Calculated properties

formula, symmetry, functional, remark, result
LaTeF, P-6m2, r²SCAN, signs depend on the cell's orientation, clamped-ion electro-optic coefficient r22 -4.92 pm/V
ZnBeS2, No. 8, r²SCAN, signs depend on the cell's orientation, clamped-ion electro-optic coefficient r11 -0.88 pm/V; clamped-ion electro-optic coefficient r42 0.66 pm/V; clamped-ion electro-optic coefficient r31 0.53 pm/V; clamped-ion electro-optic coefficient r33 -0.49 pm/V; clamped-ion electro-optic coefficient r23 0.68 pm/V; clamped-ion electro-optic coefficient r53 0.54 pm/V
BaGa2Se4, No. 97, r2SCAN and r2SCAN+rVV10, signs depend on the cell's orientation, clamped-ion electro-optic coefficient r41 0.00 pm/V
LiB6C, No. 38, r²SCAN, signs depend on the cell's orientation, clamped-ion electro-optic coefficient r42 -0.16 pm/V; clamped-ion electro-optic coefficient r23 -0.19 pm/V; clamped-ion electro-optic coefficient r33 0.03 pm/V; clamped-ion electro-optic coefficient r13 -0.06 pm/V; clamped-ion electro-optic coefficient r51 -0.08 pm/V
MgZnSeS, No. 156, r²SCAN, signs depend on the cell's orientation, clamped-ion electro-optic coefficient r22 1.16 pm/V; clamped-ion electro-optic coefficient r33 0.86 pm/V; clamped-ion electro-optic coefficient r13 -0.43 pm/V; clamped-ion electro-optic coefficient r51 -0.45 pm/V
BaCaGa4O8, No. 44, r²SCAN, signs depend on the cell's orientation, clamped-ion electro-optic coefficient r51 -0.20 pm/V; clamped-ion electro-optic coefficient r13 -0.21 pm/V; clamped-ion electro-optic coefficient r33 0.57 pm/V; clamped-ion electro-optic coefficient r42 -0.36 pm/V; clamped-ion electro-optic coefficient r23 -0.35 pm/V
Na3La2(BO3)3, No. 38, r²SCAN, signs depend on the cell's orientation, clamped-ion electro-optic coefficient r33 -0.80 pm/V; clamped-ion electro-optic coefficient r51 0.75 pm/V; clamped-ion electro-optic coefficient r13 0.74 pm/V; clamped-ion electro-optic coefficient r23 0.24 pm/V; clamped-ion electro-optic coefficient r42 0.24 pm/V
SnB2O3F2, No. 157, r²SCAN, signs depend on the cell's orientation, clamped-ion electro-optic coefficient r33 -0.40 pm/V; clamped-ion electro-optic coefficient r51 0.10 pm/V; clamped-ion electro-optic coefficient r13 0.10 pm/V; clamped-ion electro-optic coefficient r11 -0.61 pm/V
CuAlCl4, No. 112, r²SCAN, signs depend on the cell's orientation, clamped-ion electro-optic coefficient r63 0.52 pm/V; clamped-ion electro-optic coefficient r41 0.50 pm/V
LaCuO3, No. 40, r²SCAN, signs depend on the cell's orientation, clamped-ion electro-optic coefficient r51 7.35 pm/V; clamped-ion electro-optic coefficient r33 6.69 pm/V; clamped-ion electro-optic coefficient r13 4.40 pm/V; clamped-ion electro-optic coefficient r42 1.47 pm/V; clamped-ion electro-optic coefficient r23 1.18 pm/V
BaGa2GeS6, P1, r²SCAN, signs depend on the cell's orientation, clamped-ion electro-optic coefficient r11 2.13 pm/V; clamped-ion electro-optic coefficient r33 1.01 pm/V; clamped-ion electro-optic coefficient r22 1.42 pm/V; clamped-ion electro-optic coefficient r43 -1.60 pm/V; clamped-ion electro-optic coefficient r21 -1.13 pm/V; clamped-ion electro-optic coefficient r12 1.21 pm/V